Simulation summary

Pt2SnPdSe8 (space group #2) | r²SCAN+D3(BJ) | Sn–neighbour distance averaged over the 6 closest atoms: 2.679 Å